SnCdTb in P63/mmc, hexagonal, (10-13) facet
functional: DFT (r2SCAN)
surface energy γ: 0.99 J/m²

Zr4RuCu in Cmmm, +1% biaxial strain in the (100) plane
functional: hybrid DFT (HSE06)
electronic DOS in a window of about ±0.2 eV centered on the Fermi energy: 0.513 states/eV per atom
energy difference ΔE with respect to the unstrained lattice: 2.463 meV atom⁻¹
average in-plane stress (σxx + σyy)/2 (tensile > 0): 2.073 GPa

Bi2InTe4 in R-3m
functional: r2SCAN+rVV10
reflection dip wavelength λ_dip: 600 nm
reflectivity at the dip: 51 %

Hf2Pd2GaBi in I-42d
functional: r2SCAN shifted to the HSE06 gap + spin-orbit coupling
RI at 589 nm (polarization ⊥ c): 4.88
real part of the refractive index for E ∥ c at 589 nm: 5.14